First-principles data

[DFT-r2SCAN] O₈Pb₃Si in P3₂21: net moment = 0.00 μB/formula unit
[DFT-r2SCAN] Ba₂FP in Pnma: net moment = 0.00 μB/formula unit